Crystal; Symmetry; Case; Method; Result; measured
MoNV; I41md; -; optB88-vdW; atomic volume 11.3 Å³ per atom; -
CrB-type BTa; -; (001) surface plane, 6.3 Å film; WC; electron work function 3.73 eV; BTa (Cmcm): work function = 2.89 eV
BaN6; P21/m; -; r2SCAN meta-GGA; "mass per unit volume 3.23 g cm⁻³; signed distance to the hull of all other phases (positive above) 61 meV per atom; cohesive energy (E_coh) 4.63 eV per atom"; density = 3.22 g/cm³
BaBiMnSb; I4/mmm; -; r2SCAN meta-GGA; "signed distance to the hull of all other phases (positive above) -16 meV per atom; density of states at the Fermi energy 0.12 per eV per atom"; -